Calculated properties

DFT (r2SCAN) gives B2 La1 N2 Th1 in Amm2 a r2SCAN square-wire resistivity ρ (w = 8 nm, T = 300 K) of 17.8 micro-ohm cm. WC gives GeHf3O8 in C2 (+1.12% shear strain between [001] and [010]) (remark: doubtful) a directionally averaged hole effective mass (harmonic mean) of 1.880 m_e.